Crystal  Space group  Case  Theory  Longest Ta bond length in the first coordination shell [Å]  out-of-plane strain normal to (001) [%]
PdPt$_2$Ta  Pmmn  +0.8% isotropic strain within the (001) plane  DFT (r2SCAN)  2.831  -0.679